{"compound": "cubic lead scandium tantalum oxide", "space_group": "Fm-3m", "system": "p-type transport", "method": "r2SCAN + SOC", "900 K Seebeck coefficient when doped to 1e+18 carriers per cubic centimeter [μV K⁻¹]": 811, "900 K Seebeck coefficient when doped to 1e+19 carriers per cubic centimeter [μV K⁻¹]": 613, "900 K Seebeck coefficient when doped to 1e+20 carriers per cubic centimeter [μV K⁻¹]": 417, "900 K Seebeck coefficient when doped to 1e+21 carriers per cubic centimeter [μV K⁻¹]": 236}
{"compound": "scandium trifluoride", "space_group": "P6_3/mmc", "method": "r²SCAN", "remark": "doubtful", "CBM effective mass [m_e]": 3.41}
{"compound": "zirconium(IV) chloride", "space_group": "P2/c", "system": "p-type transport", "method": "HSE06 + SOC", "900 K Seebeck coefficient when doped to 1e+18 carriers per cubic centimeter [μV K⁻¹]": 820, "900 K Seebeck coefficient when doped to 1e+19 carriers per cubic centimeter [μV K⁻¹]": 622, "900 K Seebeck coefficient when doped to 1e+20 carriers per cubic centimeter [μV K⁻¹]": 424, "900 K Seebeck coefficient when doped to 1e+21 carriers per cubic centimeter [μV K⁻¹]": 228}
{"compound": "GeHf2", "space_group": "I4/mcm", "method": "HISS+SOC", "mean atomic volume [Å3/atom]": 19.1}
{"compound": "AsNi5Si", "space_group": "P4/mmm", "system": "ε_[001] = +0.5%, uniaxial", "method": "r²SCAN", "mean transverse normal strain [%]": -0.219}
{"compound": "Ca2Ir3PtSn4", "space_group": "P-4m2", "method": "r²SCAN", "reflectivity for light of wavelength 450 nm [%]": 45, "reflectivity for light of wavelength 550 nm [%]": 54, "reflectivity for light of wavelength 633 nm [%]": 62, "reflectivity for light of wavelength 650 nm [%]": 62}
{"compound": "AgGaMg2", "space_group": "R3m", "method": "GGA-PBEsol", "lowest q = 0 optical phonon frequency ν_opt (minus sign if imaginary) [cm-1]": 63.74}
{"compound": "Mn2O7Sr3", "space_group": "I4/mmm", "method": "r2SCAN+U", "ΔE to next VB (same spin) [eV]": 0.00}
{"compound": "Al2Ti5V", "space_group": "R-3m", "method": "HSE", "density of states N(E) averaged over approximately E_F ± 0.2 eV [states/eV per atom]": 0.384, "spin polarisation near the Fermi level [%]": -23.69, "highest spin magnetic moment among all atomic sites [Bohr magnetons]": 2.347}
{"compound": "β-trisilicon tetranitride", "system": "B-vacancy pair (B_Si–V_N)", "method": "r²SCAN", "remark": "B_Si–v_N(-2) has rearranged away from the named sites", "E_bind (energy released on pairing) for B_Si^{1-} + V_N^{1-} ⇌ (B_Si–V_N)^{2-} [eV]": -0.63}
{"compound": "Na4CuI5", "space_group": "Immm", "method": "GGA-PBEsol", "lowest q = 0 optical phonon frequency ν_opt (minus sign if imaginary) [cm-1]": -84.75, "average ε_∞": 4.331, "long-wavelength refractive index n_∞ averaged over polarisation directions": 2.081}
{"compound": "CrNdS3", "space_group": "Pnma", "system": "temp. 300 K", "method": "r²SCAN", "frequency at 50% cumulative lattice thermal conductivity [cm-1]": 61, "frequency at 90% cumulative lattice thermal conductivity [cm-1]": 180}
{"compound": "Na2Co(SeO4)2·2H2O", "space_group": "P-1", "method": "r2SCAN+U", "root-mean-square displacement of Na along one axis at 298 K [angstrom]": 0.147, "root-mean-square displacement of Co along one axis at 298 K [angstrom]": 0.096, "root-mean-square displacement of H along one axis at 298 K [angstrom]": 0.164, "root-mean-square displacement of Se along one axis at 298 K [angstrom]": 0.091, "root-mean-square displacement of O along one axis at 298 K [angstrom]": 0.118}
{"compound": "Ag2CdAt4", "space_group": "I-42m", "method": "r2SCAN+rVV10", "mean atomic volume [Å3/atom]": 39.3}
{"compound": "CuAlGeSe4", "space_group": "I-4", "system": "(110) surface, ending in half a plane of AlSe2 over Se, from the bulk band edges", "method": "HSE", "surface ionization potential [eV]": 6.25}
{"compound": "Rb3Ta(O2)4", "space_group": "I-42m", "system": "holes", "method": "r2SCAN + SOC", "remark": "The holes are so heavy that they may hop rather than move in bands, which the calculation assumes", "600 K Seebeck coefficient when doped to 1e+18 carriers per cubic centimeter [μV K⁻¹]": 798, "600 K Seebeck coefficient when doped to 1e+19 carriers per cubic centimeter [μV K⁻¹]": 600, "600 K Seebeck coefficient when doped to 1e+20 carriers per cubic centimeter [μV K⁻¹]": 402, "600 K Seebeck coefficient when doped to 1e+21 carriers per cubic centimeter [μV K⁻¹]": 202}
{"compound": "CaBi2S4", "space_group": "Pnma", "method": "r2SCAN shifted to the HSE06 gap + SOC", "calculated absorption onset relative to the band gap [eV]": 0.24, "optical absorption edge at 10 μm⁻¹ (direct transitions only) [eV]": 2.21, "direct absorption coefficient at 589 nm [per μm]": 8.8, "ideal solar cell efficiency η (thickness L = 0.5 μm, direct absorption) [%]": 25.4}
{"compound": "MgRh2Zn", "space_group": "Fm-3m", "system": "using the MgRh2Si cell parameters", "method": "HSEsol", "density of states N(E) averaged over approximately E_F ± 0.2 eV [states/eV per atom]": 0.375, "⟨v_F⟩ [10⁵ m/s]": 9.119}
{"compound": "C15H11Cl2NO2", "space_group": "P-1", "method": "r2SCAN+rVV10", "electric field gradient (EFG) V_zz at nitrogen nuclei [×10²¹ V/m²]": -5.82, "η_Q(N)": 0.72, "abs(C_Q) for N [MHz]": 2.87, "highest nuclear quadrupole resonance frequency of nitrogen [MHz]": 2.67}
{"compound": "KPtSn3", "space_group": "I4mm", "method": "r²SCAN", "plasma frequency ω_p [eV]": 4.14, "root-mean-square Fermi velocity [×10⁵ m/s]": 6.40, "figure of merit ρ_0λ [×10⁻¹⁶ Ω m²]": 20.2, "ω_p,min [eV]": 3.99, "largest principal value of ω_p [eV]": 4.21, "resistivity × MFP along the best axis [×10⁻¹⁶ Ω m²]": 19.9}
{"compound": "GeTa5", "space_group": "R-3m", "method": "r²SCAN", "volumetric mass density [g/cm3]": 15.03, "formation energy ΔE_cp relative to the most competing phases [meV atom⁻¹]": 213, "E_coh [eV/atom]": 7.29, "DOS at E_F [per eV per atom]": 0.79}
{"compound": "cubic C(110)/hexagonal CaIn2P2(0001) interface", "method": "r2SCAN+rVV10", "minimum distance across the interface d_min [angstrom]": 2.28}
{"compound": "AlGaN2", "space_group": "R3m", "system": "under biaxial strain of +2.4% in the (0001) plane", "method": "DD-r2SCANH", "calculated bandgap energy [eV]": 4.19}
{"compound": "Cs4EuSn3Se9", "space_group": "R3", "method": "r2SCAN+rVV10", "nearest-neighbour Sn–Se distance [angstrom]": 2.50, "nearest-neighbour Eu–Se distance [angstrom]": 3.04, "nearest-neighbour Cs–Se distance [angstrom]": 3.67}